DFT results

orthorhombic Al₂BeTb₂B₇ (Amm2) / r2SCAN meta-GGA / formation energy: -0.49 eV per atom
rhombohedral AlCuP₂S₆ (R3) / r2SCAN meta-GGA / powder d: 5.12 pm/V / largest d with pump and harmonic polarised alike: 7.31 pm/V / Miller ratio: 0.035 pm/V
orthorhombic Ga₃SbNAs₃ (Amm2) / DFT (PBEsol) / density of states within about 0.2 eV of the Fermi level: 0.336 states/eV per atom
rhombohedral AlCoLa₂O₆ (R3̄), T = 600 K / r2SCAN+U / lattice thermal conductivity within one 100 nm grain (a): 2.5 W/(m K) / lattice thermal conductivity within one 100 nm grain (b): 2.5 W/(m K) / lattice thermal conductivity within one 100 nm grain (c): 3.1 W/(m K)
Gd2NCl3 (Pbcn) / r2SCAN meta-GGA / hole mass (along c): 3.0 m_e / hole mass (along b): 3.7 m_e / hole mass (along a): 4.3 m_e
Pnma BeAl2O4(010) on P63mc BeO(11-20), fit 2 / r2SCAN+rVV10 / work of separation: 1.42 J/m² / shortest distance across: 1.63 Å / interface dipole: -0.357 eV
cubic GaFeCo₂ (Fm3̄m) / r2SCAN meta-GGA / log moment slope with log volume: 0.58 / hydrostatic bulk modulus: 201 GPa
rhombohedral AuCN (aurous cyanide) (R3m) / r2SCAN+rVV10 / hole mass (harmonic mean over directions): 1.321 m_e
trigonal Nb₇Ba₈O₂₄ (P3m1) / r2SCAN meta-GGA / formation energy: -3.14 eV per atom
tetragonal NiRb₃O₂ (P4₂/mnm) / r2SCAN+rVV10 / effective density of valence states at 300 K: 6.4e+20 per cm³ / distance to the next valence band of its spin: 0.00 eV / distance to the valence top of the other spin: 0.49 eV
LiB5O7(OH)2 (P21/c) / r2SCAN meta-GGA / elastic constant (C44): 11.9 GPa / elastic constant (C55): 38.8 GPa / elastic constant (C66): 30.0 GPa / elastic constant (C15): -17.6 GPa / elastic constant (C25): 6.7 GPa / elastic constant (C35): -44.2 GPa
Li2CuSn2, (001) film, about 10 Å thick, with Ag for the outermost Li / DFT (PBEsol) (remark: doubtful) / density of states within about 0.2 eV of the Fermi level: 0.409 states/eV per atom
tetragonal Sn₆Co₄Sc (I4̄2m) / r2SCAN meta-GGA / mean Bader basin volume (Sc): 12.8 Å³ / mean Bader basin volume (Co): 14.3 Å³ / mean Bader basin volume (Sn): 22.0 Å³
monoclinic zirconium oxide, magnesium replacing zirconium adjacent to chlorine replacing oxygen / HSE06 hybrid DFT / net spin moment (charge +3): 0 μB / net spin moment (charge -1): 0 μB / net spin moment (charge -2): 1 μB
CaCu2Al9 (I41/amd) / r2SCAN meta-GGA / colour CIELAB (L*): 91 / colour CIELAB (a*): 0.00 / colour CIELAB (b*): 2 / colour CIELAB (C*): 2
tetragonal In₄Ba (I4/mmm), dilute limit of Si doping / r2SCAN meta-GGA (remark: it replaces In) / heat of solution at saturation: 0.51 eV / change of volume: -11.5 Å³ per solute atom
CuAu-ordered InGaP2 (P-4m2), Mg on In's site, in the growth that favours it most / r2SCAN with HSE06 band edges / formation energy with Fermi level at valence band top (charge 0): 1.18 eV / formation energy with Fermi level at valence band top (charge -1): 1.21 eV
hexagonal ordered Si₀.₅Sn₀.₅ (P6₃mc) / DFT (PBEsol) / calculated band gap: 0.32 eV
monoclinic UIn₃Br₂Cl₆ (C2/m) / r2SCAN+U / net magnetic moment: 0.00 μB per atom
hexagonal AlCa₃Na₃P₄ (P6₃mc) / r2SCAN meta-GGA / bulk over shear modulus: 1.70 / longitudinal sound speed: 6.02 km/s / transverse sound speed: 3.46 km/s / mean sound speed: 3.84 km/s / Debye temperature: 401 K / minimum lattice thermal conductivity: 0.88 W/(m K)
rhombohedral ordered Ge₀.₅Si₃.₅C (R3m) / rev-vdW-DF2 / density of states within about 0.4 eV of the Fermi level: 0.096 states/eV per atom
orthorhombic NiMg₂O₄ (Imma), T = 300 K / r2SCAN+U / frequency below which heat is carried in 100 nm grains (50%): 137 cm-1 / frequency below which heat is carried in 100 nm grains (90%): 337 cm-1
PdAg7 (Fm-3m) / DFT (PBEsol) / formation energy: -0.03 eV per atom
orthorhombic Zn₄SrGe₂ (131) surface (Cmmm) / r2SCAN meta-GGA / surface energy: 0.68 J/m²
perovskite cadmium metatitanate (Pnma) / r2SCAN meta-GGA / bulk modulus: 211 GPa [lab value: bulk modulus = 212 GPa (perovskite, adiabatic aggregate value)]
La2Ni2ZnGa3 (Cmmm) / r2SCAN meta-GGA / interband ε2 (3 eV): 10 / interband ε2 (5 eV): 8.5
monoclinic P₄O₃S₆ (P2₁/m) / r2SCAN+rVV10 / energy above hull: 12 meV/atom / cohesive energy: 4.00 eV/atom / density: 2.22 g/cm³ [lab value: density = 2.13 g/cm³ (monoclinic)]
Y2(CN2)3 (C2/m) / r2SCAN meta-GGA / calculated band gap: 2.77 eV
rhombohedral Ag₃YTe₃ (R3̄) / r2SCAN+rVV10 / formation energy: -0.64 eV per atom
CaScAlSiO6 (P21/c) / r2SCAN meta-GGA / rms displacement at 298 K (Al, a): 0.065 Å / rms displacement at 298 K (Al, b): 0.068 Å / rms displacement at 298 K (Al, c): 0.061 Å / rms displacement at 298 K (Si, a): 0.061 Å / rms displacement at 298 K (Si, b): 0.065 Å / rms displacement at 298 K (Si, c): 0.059 Å
rhombohedral ordered MnGe₀.₂₅Si₀.₇₅ (31̄2̄1) surface (R3) / r2SCAN meta-GGA / surface energy: 1.64 J/m²
tetragonal AuPt₃Ca₄ (P4/mmm) / r2SCAN meta-GGA / states at the Fermi level: 0.21 per eV per atom